| formula | space group | functional | remark | result |
|---|---|---|---|---|
| LaPd2As2 | I4/mmm | SCAN | - | unit cell volume (10 atoms) 193.4 Å³ |
| Ru2GaGe | Fm-3m | HSE06 hybrid DFT | - | unit cell volume (16 atoms) 213.4 Å³; volume per atom 13.34 Å³ |
| Ba$_4$YbRu$_3$O$_{12}$ | Cm, #8 | r2SCAN meta-GGA | - | unit cell volume 575.6 Å³; number of formula units Z 2 |
| Cs$_2$CdS$_2$O$_6$ | R$\bar{3}$m, #166 | MACE-MPA-0+D3(BJ) (machine-learned potential) | - | unit cell volume (hexagonal axes, Z = 3) 602.6 Å³ |
| MoSTe | R3m, #160 | DFT-LDA | - | unit cell volume (hexagonal axes, Z = 3) 181.8 Å³ |
| ordered Si$_{0.5}$Ge$_{0.25}$Sn$_{0.25}$ | R3m, #160 | GGA-PBEsol | - | unit cell volume (hexagonal axes, 12 atoms) 287.9 Å³; volume per atom 23.99 Å³ |
| InZrCu4 | F-43m | mBEEF | - | unit cell volume (24 atoms) 346.7 Å³ |
| ScGaO$_3$ | R$\bar{3}$, #148 | GGA-PBE | - | unit cell volume (hexagonal axes, Z = 6) 330.7 Å³; volume per atom 11.02 Å³ |
| In5AlP3Sb3 | Amm2 | GGA-PBEsol | - | unit cell volume (Z = 2) 565.0 Å³; volume per atom 23.54 Å³ |
| FePd4 | I4/m | r²SCAN+rVV10 | - | unit cell volume 143.4 Å³; number of atoms in the cell 10 |
| VCr$_3$Fe$_5$ | Imm2, #44 | r2SCAN meta-GGA | doubtful | unit cell volume 214.4 Å³; number of formula units Z 2; volume per atom 11.91 Å³ |
| Ba$_2$GeTe$_2$Se$_2$ | P2$_1$/m, #11 | r²SCAN+rVV10 | - | unit cell volume 472.6 Å³; number of formula units Z 2 |
| C$_6$H$_4$Cl$_2$N$_2$Ni | Pnma, #62 | r²SCAN+rVV10 | - | unit cell volume 763.8 Å³; number of formula units Z 4 |
| Ga2MgN4Pb | I-42m, No. 121 | PET-OMAD-S (machine-learned potential) | - | unit cell volume 209.5 Å³; number of atoms in the cell 16 |
| Ta$_6$CrFe$_5$ | Cmmm, #65 | r2SCAN meta-GGA | - | unit cell volume 344.2 Å³; number of formula units Z 2; volume per atom 14.34 Å³ |
| Ag$_2$RuO$_2$(AsO$_4$) | P$\bar{1}$, #2 | GGA-PBEsol | - | unit cell volume (Z = 2) 259.2 Å³ |
| Ruddlesden-Popper Sr2TiO4 | I4/mmm | GGA-PBEsol | - | unit cell volume 187.2 Å³; number of atoms in the cell 14; volume per atom 13.37 Å³ |
| Ga$_3$IrO$_6$ | P2$_1$/m, #11 | r2SCAN meta-GGA | - | unit cell volume 654.0 Å³; number of atoms in the cell 60 |
| FeInO$_4$ | P2$_1$/c, #14 | MACE-MPA-0 (machine-learned potential) | - | unit cell volume (Z = 2) 141.3 Å³; volume per atom 11.78 Å³ |
| SiSe$_2$ | Ibam, #72 | HSE06+D3 | - | unit cell volume 359.6 Å³; number of atoms in the cell 12 |
| Ge5S2Se3 | R-3m | r2SCAN meta-GGA | - | unit cell volume (hexagonal axes) 634.3 Å³; number of formula units Z 3 |
| ordered FeIrMnAl$_{0.25}$Ga$_{0.75}$ | P$\bar{4}$3m, #215 | GGA-PBEsol | - | unit cell volume 206.0 Å³; number of atoms in the cell 16 |
| VMoIrAu | Pmmm, #47 | r²SCAN+SOC | - | unit cell volume (4 atoms) 59.01 Å³; volume per atom 14.75 Å³ |
| KPt$_2$Pb | R$\bar{3}$m, #166 | r²SCAN+rVV10 | - | unit cell volume (hexagonal axes) 328.9 Å³; number of atoms in the cell 12; volume per atom 27.41 Å³ |
| Pt6Cu5As | Immm | GGA-PBEsol | - | unit cell volume (24 atoms) 324.9 Å³; volume per atom 13.54 Å³ |
| BiCu$_2$O$_2$(PO$_4$) | Pnma, #62 | r²SCAN+U | - | unit cell volume (40 atoms) 477.6 Å³ |
| CuMg$_{14}$CdO$_{16}$ | Pmmm, #47 | r²SCAN+U | - | unit cell volume (Z = 1) 307.2 Å³ |
| CdAg | Pm$\bar{3}$m, #221 | GGA-PBEsol | - | unit cell volume (Z = 1) 36.16 Å³ |
| Ba$_2$CaTe$_3$ | P$\bar{3}$m1, #164 | r²SCAN+rVV10 | - | unit cell volume (6 atoms) 235.2 Å³; volume per atom 39.20 Å³ |
| BeAl2Si2C4 | P63/mmc | HSE06 hybrid DFT | - | unit cell volume 182.0 Å³; number of formula units Z 2 |
| CuAgF$_2$ | Pmma, #51 | SevenNet-0 (machine-learned potential) | doubtful: it relaxed to a cell whose proportions differ from the given one's by over 8% | unit cell volume 102.7 Å³; number of formula units Z 2 |
| Cs4Sr4AsPBi2 | I4mm | HSEsol | - | unit cell volume (24 atoms) 1044 Å³ |